[r2SCAN] Ti4GeB4N (space group R3m): density ρ = 5.22 g/cm³, E_hull (compound itself excluded from the hull) = 32 meV per atom, E_coh = 6.38 eV per atom, density of states at the Fermi energy = 0.28 per eV per atom
[DD-RSH-CAM] CdAs2 (space group I4_122), As vacancy: charge-state transition level (1+/0) referenced to the VBM = 0.93 eV, charge-state transition level (1+/0) under the CBM = 0.00 eV
[SevenNet-l3i5 (machine-learned potential)] Mg2Si2P3Sb (space group C2): lowest optical phonon frequency at Γ (imaginary shown as negative) = 87.58 cm^-1
[r2SCAN+SOC] Y2Te4O11 (space group C2/c), n-type carriers: maximum power factor divided by relaxation time at 300 K = 11 ×10¹⁰ W/(m K² s), maximum power factor divided by relaxation time at 600 K = 17 ×10¹⁰ W/(m K² s), maximum power factor divided by relaxation time at 900 K = 20 ×10¹⁰ W/(m K² s)
[r2SCAN] Ga3PtLa2 (space group Pmm2): per-atom electron population of the occupied Ga(4s) states = 1.1, normalized first moment of the occupied Ga 4s projected density of states about E_F = -6.53 eV, per-atom electron population of the occupied Ga(4p) states = 2.2, normalized first moment of the occupied Ga 4p projected density of states about E_F = -2.24 eV
[TM] Zr4C3P (space group R-3m): formation energy from the elements = -1.1 eV per atom
[r2SCAN+rVV10] InBeRbCl4 (space group P2_1/m): per-atom electron population of the occupied Rb(4p) states = 6.0, occupied Rb 4p band center relative to the valence band maximum = -9.44 eV, per-atom electron population of the occupied In(5s) states = 1.9, occupied In 5s band center relative to the valence band maximum = -1.61 eV, per-atom electron population of the occupied In(5p) states = 0.7, per-atom electron population of the occupied Cl(3p) states = 5.5
[r2SCAN+rVV10] CsGeTaS5 (space group P-1): electron effective mass m* = 0.57 m_0